HSE06 predicts that HfSi3Ge3C7 (space group Cm) (remark: doubtful: it includes the strain energy of another functional's geometry) has a formation energy referenced to the Imm2 phases of HfSi6C7 and HfGe6C7 of 2.784 meV/atom.